According to r²SCAN, CuAg12Au3 (P4/mmm) has a 3d-projected local density of states at the Fermi level per eV per copper atom of 0.080, a 4d-projected local density of states at the Fermi level per eV per silver atom of 0.041 and a 5d-projected local density of states at the Fermi level per eV per gold atom of 0.062.
According to r2SCAN+rVV10, Fd-3m Gd2Ti2O7 (100)/R-3c TeO3 (01-12) has a W_sep of 2.38 J m-2, a shortest distance across the interface of 1.84 Å and an interface dipole potential step ΔV of -2.65 eV.
According to r²SCAN, AsFeLi (P4/nmm) has a maximum spin moment within an atomic sphere of 2.82 Bohr magnetons.
At the r²SCAN level, BaCa8Mg4 (I4/mmm) shows a main component V_zz of the EFG tensor at Ba of -1.93 ×10²¹ V/m², a Ba quadrupolar asymmetry parameter η_Q of 0.00, a modulus of the barium nuclear quadrupole coupling e²Qq/h of 11.0 MHz, a highest-frequency Ba NQR line of 5.51 MHz, a main component V_zz of the EFG tensor at Mg of 0.36 ×10²¹ V/m² and a Mg quadrupolar asymmetry parameter η_Q of 0.55.
At the r²SCAN level, BrI6Rb (R-3m) shows a directionally averaged hole effective mass (harmonic mean) of 1.826 mₑ.
According to r²SCAN, CaGaNY2 (P4/mmm) has a shear modulus G of 68.3 GPa, an E of 161 GPa, a Poisson coefficient of 0.18, a crystal density of 4.65 g/cm3, a bulk modulus (K) of 82.4 GPa and a universal elastic anisotropy index of 0.05.
At the r²SCAN level, Zn4P6N12S (I-43m) shows an average electron effective mass of 0.86 mₑ.
According to r²SCAN, GeIrLa (P-6m2) has a D(E) averaged from about 0.2 eV below to about 0.2 eV above E_F of 0.935 states/eV per atom, an average band velocity magnitude at E_F of 3.430 10⁵ m/s, an intraband plasma frequency ω_p (isotropic average) of 4.221 eV, a ħω_p,ab of 4.633 eV, a bare c-axis plasma frequency ω_p,c of 3.246 eV and a product of resistivity and electron mean free path, averaged over directions of 12.65 10⁻¹⁶ Ω m².
According to HSE, Au2CuSbSe4 (I-42m) (P = 2 GPa) has a calculated E_gap of 0.0 eV.
At the r2SCAN+rVV10 shifted to the HSE06 gap level, Bi2Ca2SSr2 (I4/mmm) shows a calculated optical absorption onset relative to E_g of 0.11 eV, an absorption threshold for vertical transitions at α = 10 μm⁻¹ of 1.68 eV, a direct absorption coefficient at 589 nm of 21 per μm and an ideal solar cell efficiency for a 0.5 μm thick absorber with direct absorption only of 30.5 %.
According to r2SCAN+U, CuNi3O4 (Cmmm) (300 K) has a lattice component of thermal conductivity (κ_l) of 17 W/(m K), a κ_lat without phonon-isotope scattering of 17 W/(m K), a κ_L at 100 nm grain size of 9.3 W/(m K), a lattice thermal diffusivity of 4.6 mm²/s, a heat capacity at constant volume (C_v) of 3.65 MJ/(m³ K) and a heat-capacity-weighted mean anharmonic linewidth relative to frequency (%) of 2.0.
According to r2SCAN with HSE06 band edges, the F(S) defect in Cu2S2SeSi (Imm2) (under the most favorable growth conditions for the defect) (remark: further charges may be stable) has a defect formation energy E^f for a mid-gap Fermi level of 1.53 eV.